Calculated properties

CoCu3Al4 (space group P4/mmm), (110) surface, 6.2 Å film | PBEsol+DMFT | electronic heat capacity coefficient 13.472 mJ/(mol K²)
BiSc6S4 (space group Cmcm) | r2SCAN, harmonic, at constant volume | constant-volume heat capacity at 298 K (r2SCAN, harmonic approximation) 249 J/(mol K)
BiCd2ZrO6 (space group R3) | DFT (r2SCAN) | E above hull 75 meV atom⁻¹ | E_coh 4.60 eV per atom | Fermi-level density of states 0.17 per eV per atom | bare Sommerfeld coefficient 3.9 mJ/(mol K²) | crystal density 7.50 g/cm^3 | formation energy E_f calculated with spin–orbit coupling (SOC) -1.835 eV per atom
InAl4As3P2 (space group Imm2) | DFT (r2SCAN) | lowest zone-centre optic mode frequency (negative when imaginary) 58.90 cm^-1 | mean coefficient of linear thermal expansion at T = 300 K 3.592 10⁻⁶/K | Grüneisen coefficient at a temperature of 300 K 0.531 | isobaric heat capacity Cp at T = 300 K 218.2 J/(mol K) | entropy at 298.15 K 270.4 J/(mol K)
ordered Ge0.5Si0.5O2 (space group Cmmm) | DFT (PBEsol) | lowest zone-centre optic mode frequency (negative when imaginary) 178.6 cm^-1 | mean coefficient of linear thermal expansion at T = 300 K 4.802 10⁻⁶/K | Grüneisen coefficient at a temperature of 300 K 1.210 | isobaric heat capacity Cp at T = 300 K 47.67 J/(mol K) | entropy at 298.15 K 34.08 J/(mol K)
Ba3Y2P4 (space group C2/c) | PET-MAD, harmonic, at constant volume, on a structure that the potential relaxed and DFT didn't | harmonic phonon heat capacity at 298 K calculated with a machine-learned potential 212.4 J/(mol K)
YRuRhSn (space group F-43m) | DFT (r2SCAN) | E above hull 76 meV atom⁻¹ | E_coh 5.42 eV per atom | Fermi-level density of states 0.11 per eV per atom | bare Sommerfeld coefficient 1.00 mJ/(mol K²) | crystal density 9.62 g/cm^3 | formation energy E_f calculated with spin–orbit coupling (SOC) -0.634 eV per atom
Ca3Ni2Ga2 (space group Pbcm) | DFT (r2SCAN) | E above hull 0.0 meV atom⁻¹ | E_coh 3.45 eV per atom | Fermi-level density of states 0.53 per eV per atom | bare Sommerfeld coefficient 8.68 mJ/(mol K²) | crystal density 4.27 g/cm^3
Ti8Rh3Pd (space group P4/mmm) | DFT (r2SCAN) | E above hull 2 meV atom⁻¹ | E_coh 5.44 eV per atom | Fermi-level density of states 0.48 per eV per atom | bare Sommerfeld coefficient 13.7 mJ/(mol K²) | crystal density 7.18 g/cm^3
Mg12InGa3 (space group P4/mmm) | DFT (r2SCAN) | E above hull 35 meV atom⁻¹ | E_coh 2.05 eV per atom | Fermi-level density of states 0.38 per eV per atom | bare Sommerfeld coefficient 14.2 mJ/(mol K²) | crystal density 3.10 g/cm^3
BaLaTi2O6 (space group P4/mmm) | r2SCAN+U | E above hull 3 meV atom⁻¹ | Fermi-level density of states 0.19 per eV per atom | bare Sommerfeld coefficient 4.5 mJ/(mol K²) | crystal density 6.20 g/cm^3
ZrNb5 (space group Cmmm) | DFT (r2SCAN) | E above hull 54 meV atom⁻¹ | E_coh 6.25 eV per atom | Fermi-level density of states 1.52 per eV per atom | bare Sommerfeld coefficient 21.48 mJ/(mol K²) | crystal density 8.21 g/cm^3
antifluorite sodium selenide (Na2Se) | DFT (PBEsol) | mean coefficient of linear thermal expansion at T = 300 K 26.20 10⁻⁶/K | Grüneisen coefficient at a temperature of 300 K 1.312 | isobaric heat capacity Cp at T = 300 K 74.04 J/(mol K) | entropy at 298.15 K 110.97 J/(mol K)
cubic GeV4S8 | DFT (r2SCAN) | Cp at 300 K 290 J/(mol K) | mass-specific heat capacity at 300 K 0.544 J/g·K | molar electronic heat capacity Ce 1 J/(mol K)
PtS2O6F2 (space group P-3) | r2SCAN+rVV10 | vibrational contribution to the entropy at 50 K 34 J/(mol K) | vibrational contribution to the entropy at 100 K 86 J/(mol K) | vibrational contribution to the entropy at 200 K 170 J/(mol K) | vibrational contribution to the entropy at 298 K 236 J/(mol K) | vibrational contribution to the entropy at 600 K 384 J/(mol K) | vibrational contribution to the entropy at 1000 K 512 J/(mol K)
Mn2Co2NiRhGa2 (space group P-4m2) | DFT (r2SCAN) | E above hull 25 meV atom⁻¹ | E_coh 4.36 eV per atom | Fermi-level density of states 0.35 per eV per atom | bare Sommerfeld coefficient 6.64 mJ/(mol K²) | crystal density 8.94 g/cm^3
La2MgGa (space group P4/mmm) | DFT (r2SCAN) | E above hull 73 meV atom⁻¹ | E_coh 3.46 eV per atom | Fermi-level density of states 1.11 per eV per atom | bare Sommerfeld coefficient 10.44 mJ/(mol K²) | crystal density 5.37 g/cm^3
Mo2GaC MAX phase (space group P63/mmc), -1.6% uniaxial strain along [0001] | PBEsol+DMFT | electronic heat capacity coefficient 5.924 mJ/(mol K²)
6H-perovskite Ba3CoSb2O9 | r2SCAN+U | constant-volume heat capacity at 50 K 74 J/(mol K) | constant-volume heat capacity at 100 K 160 J/(mol K) | constant-volume heat capacity at 200 K 258 J/(mol K) | constant-volume heat capacity at 298 K 304 J/(mol K) | constant-volume heat capacity at 600 K 352 J/(mol K) | constant-volume heat capacity at 1000 K 366 J/(mol K)
Mg3Ni9GeC2 (space group P-3m1) | DFT (r2SCAN) | E above hull 81 meV atom⁻¹ | E_coh 4.54 eV per atom | Fermi-level density of states 0.27 per eV per atom | bare Sommerfeld coefficient 9.6 mJ/(mol K²) | crystal density 6.33 g/cm^3
MoNiAl (space group P-6m2) | PBEsol+DMFT | electronic heat capacity coefficient 12.774 mJ/(mol K²)
amorphous Al90Si10 oxide | r2SCAN+rVV10 (remark: a learned potential made the glass) | vibrational entropy (300 K) 1.55 k_B per atom | zero point energy EZP 93.0 meV atom⁻¹
Hf2AgAu3 (space group P4mm) | DFT (r2SCAN) | E above hull 42 meV atom⁻¹ | E_coh 4.77 eV per atom | Fermi-level density of states 0.29 per eV per atom | bare Sommerfeld coefficient 4.08 mJ/(mol K²) | crystal density 15.91 g/cm^3 | formation energy E_f calculated with spin–orbit coupling (SOC) -0.487 eV per atom
La2Ni2Ag (space group P4/mbm) | DFT (r2SCAN) | E above hull 29 meV atom⁻¹ | E_coh 4.27 eV per atom | Fermi-level density of states 0.78 per eV per atom | bare Sommerfeld coefficient 9.25 mJ/(mol K²) | crystal density 7.70 g/cm^3
Nb2Au (space group I4/mcm) | PBEsol+DMFT | electronic heat capacity coefficient 6.768 mJ/(mol K²)
Ba5SiI4 (space group I4/m) | r2SCAN, harmonic, at constant volume | constant-volume heat capacity at 298 K (r2SCAN, harmonic approximation) 245 J/(mol K)
Ni3GeSe2 (space group P63/mmc), at the lattice parameters of Ni3GeTe2 | PBEsol+DMFT | electronic heat capacity coefficient 17.424 mJ/(mol K²)
NiCuZn2 (space group Pmmn) | DFT (r2SCAN) | E above hull 13 meV atom⁻¹ | E_coh 3.04 eV per atom | Fermi-level density of states 0.37 per eV per atom | bare Sommerfeld coefficient 3.44 mJ/(mol K²) | crystal density 8.76 g/cm^3
Ru (space group Fmm2) | DFT (r2SCAN) | E above hull 116 meV atom⁻¹ | E_coh 6.18 eV per atom | Fermi-level density of states 0.73 per eV per atom | bare Sommerfeld coefficient 1.72 mJ/(mol K²) | crystal density 12.3 g/cm^3; vs expt.: Ru (A3, P63/mmc): Sommerfeld coefficient = 2.8 mJ/(mol K²); Ru (P63/mmc): cohesive energy = 160 kcal/mol (heat of atomization); Ru (hexagonal close packed, P63/mmc): density = 12.2 g/cm³
Co2NiPt9 (space group P4/mmm) | DFT (r2SCAN) | E above hull 3 meV atom⁻¹ | E_coh 5.56 eV per atom | Fermi-level density of states 1.03 per eV per atom | bare Sommerfeld coefficient 29.2 mJ/(mol K²) | crystal density 18.55 g/cm^3 | formation energy E_f calculated with spin–orbit coupling (SOC) -0.108 eV per atom
GdY3O6 (space group C2) | DFT (r2SCAN) | vibrational contribution to the entropy at 50 K 11 J/(mol K) | vibrational contribution to the entropy at 100 K 46 J/(mol K) | vibrational contribution to the entropy at 200 K 132 J/(mol K) | vibrational contribution to the entropy at 298 K 206 J/(mol K) | vibrational contribution to the entropy at 600 K 362 J/(mol K) | vibrational contribution to the entropy at 1000 K 485 J/(mol K)
Na3Rh2US6 (space group C2/m) | DFT (r2SCAN) | E above hull 61 meV atom⁻¹ | E_coh 4.32 eV per atom | Fermi-level density of states 0.06 per eV per atom | bare Sommerfeld coefficient 1.8 mJ/(mol K²) | crystal density 5.09 g/cm^3 | formation energy E_f calculated with spin–orbit coupling (SOC) -1.206 eV per atom